Simulation summary

## L10 CoPt
PBEsol+DMFT results
remark: not the ground state
largest lasting moment of a d shell in the paramagnet: 1.172 μB
largest instantaneous moment of a d shell: 1.760 μB
mass enhancement of the quasiparticles: 2.640

## F₅RbTe in Pnma, No. 62
r2SCAN results
mean Bader basin volume (Rb): 25.5 Å³
mean Bader basin volume (Te): 16.1 Å³
mean Bader basin volume (F): 16.0 Å³

## CeCu₂LuO₂Te₂ in P4mm, No. 99
r2SCAN results
site moments (Ce): 0.90 μB

## tantalum disulfide in R3̄m, No. 166
r2SCAN+rVV10 results
mean Bader charge (Ta): 1.97 e
mean Bader charge (S): -0.98 e

## GaLi₄ in R3̄m, No. 166
r2SCAN results
electrons per atom (filled shells, Ga 4s): 1.5
band centre from the Fermi level (filled shells, Ga 4s): -5.79 eV
electrons per atom (filled shells, Ga 4p): 3.3
band centre from the Fermi level (filled shells, Ga 4p): -1.16 eV

## CSi₄ in C2/m, No. 12, neutral Si monovacancy (site 3 of 4), 30-atom cell
SCAN results
density of states within about 0.4 eV of the Fermi level: 0.171 states/eV per atom

## As₂₆Ga₂₇N in P1, No. 1, H at an interstitial site, in the growth that favours it most
r2SCAN with HSE06 band edges results
formation energy with Fermi level at valence band top (charge +1): 0.35 eV
formation energy with Fermi level at valence band top (charge 0): 1.22 eV
formation energy with Fermi level at valence band top (charge -1): 2.55 eV

## Fr2NaCmCl6 in Fm-3m
r2SCAN+rVV10 results
energy above hull: 0.0 meV/atom
density: 4.89 g/cm³
net moment: 7 μB per formula unit
formation energy with spin-orbit coupling: -2.447 eV/atom